Computed values

MACE-MPA-0 (machine-learned potential) gives La3O4Br (space group P4/mmm) a unit-cell volume of 162.5 Å³ and a number of atoms in the cell of 8.
PBE predicts that Heusler MgNi2Sn has a unit cell volume (Z = 4) of 235.9 Å³.
PBE predicts that ZnSiN2 (space group P3m1) has a unit cell volume of 42.99 Å³, a number of formula units Z of 1 and a volume per atom of 10.75 Å³.
r2SCAN gives YTi2S4I (space group P4/mmm) a cell volume of 206.2 Å³ and a number of atoms in the cell of 8.
r2SCAN+U gives CuCoInO4 (space group Imma) a unit cell volume (Z = 4) of 320.0 Å³ and a volume per atom of 11.43 Å³.
PBE gives TiGeSi (space group Cmcm, no. 63) a unit cell volume of 184.4 Å³ and a number of atoms in the cell of 12.
SevenNet-l3i5 (machine-learned potential) gives InGa4AlN6 (space group P3m1) a conventional cell volume of 146.7 Å³ and a number of formula units Z of 1.
PBEsol predicts that Zr2CoCu (space group Pm) has a unit cell volume of 65.60 Å³ and a number of formula units Z of 1.
r2SCAN+D3(BJ) predicts that titanium zinc nitride (Ti3ZnN) (space group R-3m, no. 166) has a unit cell volume (hexagonal axes) of 201.3 Å³ and a number of atoms in the cell of 15.
r2SCAN predicts that NaPbSCl (space group P4/mmm, no. 123) has a volume of the unit cell of 101.9 Å³, a number of formula units Z of 1 and a volume per atom of 25.47 Å³.
PET-MAD-S 1.6 (machine-learned potential) predicts that Sr5N2Se2 (space group C2/m, no. 12) has a unit cell volume of 476.4 Å³ and a number of formula units Z of 2.
r2SCAN gives copper niobium antimonide (CuNb2Sb3) (space group P-4m2, no. 115) a cell volume (Z = 1) of 119.0 Å³.
r2SCAN+rVV10 gives Ba3Ag2C6S4 (space group R32, no. 155) a unit cell volume (hexagonal axes, 45 atoms) of 888.8 Å³ and a volume per atom of 19.75 Å³.
r2SCAN+rVV10 gives MnSeTe (space group P3m1) a unit-cell volume of 70.43 Å³ and a number of atoms in the cell of 3.
rVV10 gives tantalum manganese sulfide (TaMn2S6) (space group C2/m, no. 12) a volume of the unit cell (18 atoms) of 338.0 Å³ and a volume per atom of 18.78 Å³.
r2SCAN predicts that radium barium uranium oxide (Ra2BaUO6) (space group Fm-3m, no. 225) has a unit cell volume (40 atoms) of 782.4 Å³ and a volume per atom of 19.56 Å³.
LDA gives Ba5SSe4 (space group Immm, no. 71) a unit-cell volume of 667.5 Å³ and a number of formula units Z of 2.
r2SCAN+U predicts that platinum tantalum molybdenum oxide (PtTa16Mo7O48) (space group Cm, no. 8) has a unit cell volume of 1716 Å³ and a number of formula units Z of 2.
PBEsol predicts that hafnium tungsten palladium silicide (HfW3Pd4Si4) (space group Pm, no. 6) has a conventional cell volume of 174.4 Å³, a number of formula units Z of 1 and a volume per atom of 14.53 Å³.
r2SCAN predicts that GaBP2O8 (space group P3221) has a unit cell volume (36 atoms) of 398.5 Å³ and a volume per atom of 11.07 Å³.
WC predicts that lithium tantalum niobium oxide (Li2TaNbO6) (space group R-3, no. 148) has a cell volume V (hexagonal axes, 30 atoms) of 319.5 Å³.
r2SCAN+rVV10 gives titanium nickel copper silicide (TiNiCuSi2) (space group I-4m2, no. 119) a cell volume V of 129.4 Å³ and a number of formula units Z of 2.
SevenNet-l3i5 (machine-learned potential) gives K2MgGeO4 (space group I-4, no. 82) a unit cell volume (Z = 2) of 258.7 Å³ and a volume per atom of 16.17 Å³.
PBEsol gives zirconium nickel silicide (ZrNiSi) (space group P6_3mc, no. 186) a volume of the conventional unit cell (6 atoms) of 89.63 Å³.